Calculated properties

orthorhombic Cs₄K₂Rb₂Se₃S (space group Fmm2, orthorhombic)
functional: HISS
remark: doubtful
harmonic mean of the directional hole effective masses: 2.221 mₑ

tetragonal Cs₂POF₅ (space group I4mm, tetragonal)
functional: GGA-PBEsol
remark: doubtful
harmonic mean of the directional hole effective masses: 3.303 mₑ

trigonal ZnMg₅Se₄Te₂ (space group P3m1, trigonal)
functional: EV93
harmonic mean of the directional hole effective masses: 0.579 mₑ

K2CuBi (space group Cmcm)
functional: r2SCAN+D4
harmonic mean of the directional hole effective masses: 1.318 mₑ

SbScSeSTe (space group Cm)
functional: r2SCAN+D3(BJ)
harmonic mean of the directional hole effective masses: 0.463 mₑ
frequency of the highest optical mode at Γ in the computed cell: 286.9 cm⁻¹
mixing enthalpy with respect to Cm SbScSe₂Te and Cm SbScS₂Te: 12.17 meV/atom

CO2-III (space group Cmce), +2.4% uniaxial strain along [100]
functional: GLLB-SC
harmonic mean of the directional hole effective masses: 6.115 mₑ

rhombohedral KHBr₂ (space group R3̄m, rhombohedral)
functional: GGA-PBEsol
harmonic mean of the directional hole effective masses: 1.504 mₑ
Voigt–Reuss–Hill shear modulus: 1.54 GPa
E_VRH: 4.40 GPa
elastic stiffness c11: 11.11 GPa
elastic stiffness c12: 8.08 GPa

BaPb4Se5 (space group Immm)
functional: r²SCAN
remark: doubtful
harmonic mean of the directional hole effective masses: 0.277 mₑ

monoclinic K₂ZrTiO₆ (space group Cm, monoclinic), under uniaxial strain of +1.6% in the [100] direction
functional: GGA-PBEsol
remark: doubtful
harmonic mean of the directional hole effective masses: 4.176 mₑ

rhombohedral CAl₄F₆O (space group R3m, rhombohedral)
functional: mBEEF
harmonic mean of the directional hole effective masses: 1.102 mₑ

rhombohedral CBrN (space group R3m, rhombohedral)
functional: LDA
harmonic mean of the directional hole effective masses: 1.324 mₑ

Zn4S2TeSe (space group P2221), 2 + 2 superlattice
functional: GGA-PBEsol
harmonic mean of the directional hole effective masses: 0.289 mₑ